Calculated properties

formula, method, unit cell volume (16 atoms) [Å³], volume per atom [Å³]
chalcopyrite LiInTe2, MACE-MPA-0+D3(BJ) (machine-learned potential), 505.7, 31.61